Calculated properties

Formula & Symmetry & System & Theory & Remark & Result & measured \\
\hline
NbSi & Cmcm & - & DFT-PBEsol & - & density 6.64 g/cm³; states at Fermi level 0.56 per eV per atom & - \\
CsCr(CO₃)₂ & R3̄ & at 300 K & r2SCAN+U & - & lattice thermal conductivity 3.3 W/(m K); isotopically pure lattice thermal conductivity 3.3 W/(m K); lattice thermal conductivity in 100 nm grains 2.7 W/(m K); lattice thermal diffusivity 1.8 mm²/s; isochoric heat capacity 1.87 MJ/(m³ K); heat capacity weighted anharmonic linewidth percent of frequency 2.1 & - \\
Li/InGaP₂(001) contact & - & - & DFT-r2SCAN & - & interface energy -2.30 J/m² & - \\
BiMnO4 & I41md & - & r2SCAN+U & - & quadrupole coupling size (Bi) 200 MHz; highest NQR line (Bi) 33.4 MHz & - \\
ScAg₂Zn & F4̄3m & - & DFT-r2SCAN & - & permittivity at 633 nm (ε1) -4.6; permittivity at 633 nm (ε2) 8.0 & - \\
ScIr₂Ga₇ & Fmmm & Al substituting for Ga (AlGa) (4-fold site), 1 in 21 & DFT-PBEsol & - & density of states within about 0.4 eV of the Fermi level 0.422 states/eV per atom & - \\
Na₃Tl₃ZnBr₈ & R3̄m & - & r2SCAN+rVV10 & - & band centre from the valence band top (filled shells, Br 4p) -1.86 eV & - \\
CoNi3P2 & Ibam & - & DFT-r2SCAN & - & volume 11.1 Å³/atom & - \\
AgGaTe2 & I-42d & - & r2SCAN+rVV10 & - & energy of formation -0.30 eV/atom & formation enthalpy = -140.2 kJ/mol \\
AgBiF₄ & I4₁/amd & (111) facet & DFT-r2SCAN & - & surface energy 0.36 J/m2 & - \\
Ag₄SiTe₅ & I4 & - & r2SCAN+rVV10 & - & states at the Fermi level per eV per atom of its element (Ag 4d) 0.11; states at the Fermi level per eV per atom of its element (Si 3p) 0.080; states at the Fermi level per eV per atom of its element (Te 5s) 0.011; states at the Fermi level per eV per atom of its element (Te 5p) 0.49 & - \\
BaW₂TeO₉ & P2₁ & Sb substituting for Te (SbTe), in the growth that favours it most & r2SCAN with HSE06 band edges & further charges may be stable & formation energy with Fermi level at valence band top (charge +1) -0.21 eV; formation energy with Fermi level at valence band top (charge -1) 3.23 eV & - \\
SrCaBr4 & P2/m & - & DFT-HSE06 & - & theoretical layer band gap 6.30 eV & - \\
FeRh₃Zn₂ & P4/mmm & - & DFT-r2SCAN & - & shear modulus 92.1 GPa; Young's modulus 240 GPa; Poisson ratio 0.30; density 10.3 g/cm³; hydrostatic bulk modulus 203 GPa; universal anisotropy index 0.44 & - \\
MgO & Fm-3m & vacancy of Mg next to a vacancy of Mg & PBE0 & v_Mg–v_Mg(0) can rearrange into a lower defect; the host may rearrange around v_Mg–v_Mg(0) & transition level above valence band (0/-2) 1.44 eV & - \\
alpha-Cs₂CdI₄ & P2₁/m & - & r2SCAN+rVV10 & - & isochoric specific heat at 298 K 0.195 J/(g K) & - \\
C₅H₆OS₂ & P2₁/c & - & r2SCAN+rVV10 & - & bulk modulus 12 GPa & - \\
BeV2O6 & C2/c & - & r2SCAN shifted to the HSE06 gap & - & onset of direct absorption at 1 per μm 4.25 eV; theoretical onset above band gap 0.17 eV; onset of direct absorption at 10 per μm 4.75 eV; direct absorption at 589 nm 0.00 per μm; efficiency of an ideal solar cell 0.5 μm thick by direct absorption 0.0 % & - \\
MgHgZn₂S₄ & R3m & - & PET-OMat-S (machine-learned potential) & without LO-TO splitting & top optical phonon 362 cm-1 & - \\
GdAgSi & P-62m & - & DFT-PBEsol & - & volume 19.7 Å³/atom & - \\
BaPt₂In & P6₃/mmc & - & DFT-r2SCAN & - & theoretical band gap with spin-orbit coupling 0.00 eV & - \\
Ta₂Te & C2/m & - & DFT-r2SCAN & - & nearest neighbours (Ta–Ta) 2.77 Å; nearest neighbours (Ta–Te) 2.79 Å & - \\
CCl3F3Si & C2/m & +0.8% uniaxial strain along [100] & r2SCAN+D3(BJ) & doubtful & hole mass (harmonic mean over directions) 2.697 m_e & - \\
Sr(OH)₂ & Pnma & O vacancy (VO), site 4c at 0.37 0.25 0.87, in the growth that favours it most & r2SCAN with HSE06 band edges & further charges may be stable & formation energy with Fermi level in mid gap 1.30 eV & - \\
Co₂IrNb₄Se₁₂ & C2/m & - & r2SCAN+rVV10 & - & mean Bader charge (Co) 0.25 e; mean Bader charge (Ir) -0.03 e; mean Bader charge (Nb) 1.59 e; mean Bader charge (Se) -0.57 e & - \\
Cu₁₅Zn & P4/mmm & - & DFT-r2SCAN & - & electrons per atom (filled shells, Cu 3d) 9.8; band centre from the Fermi level (filled shells, Cu 3d) -3.08 eV; electrons per atom (filled shells, Zn 3d) 10; band centre from the Fermi level (filled shells, Zn 3d) -7.74 eV & - \\
Li2HgI4 & I-42m & - & r2SCAN+SOC & - & valence split off energy 0.91 eV; valence spin splitting 0.00 meV; valence spin splitting coefficient α 0.10 eV Å; conduction spin splitting 0.00 meV; conduction spin splitting coefficient α 0.17 eV Å & - \\
W₂MoAl & P4₂/mmc & - & DFT-r2SCAN & - & interband ε2 (3 eV) 23; interband ε2 (5 eV) 17 & - \\
FeSi₂ & Cmce & - & r2SCAN+rVV10 & - & energy of formation -0.31 eV/atom & formation enthalpy = -81.9 kJ/mol \\
NiCu & P4/nmm & - & DFT-r2SCAN & - & interband ε2 (0.5 eV) 60; interband ε2 (0.75 eV) 45; interband ε2 (1 eV) 34; interband ε2 (1.25 eV) 30; interband ε2 (1.5 eV) 24; interband ε2 (2 eV) 16 & - \\
MgSc₂HfO₆ & R3̄ & - & BLYP & - & energy of formation -3.44 eV/atom & - \\
C₅H₄MgN₂O₅ & P2₁ & - & r2SCAN+rVV10 and r2SCAN & - & strongest infrared line 3283 cm-1; strongest infrared line's intensity 1655 km/mol; total infrared intensity 11299 km/mol; highest polar longitudinal frequency 3543 cm-1 & - \\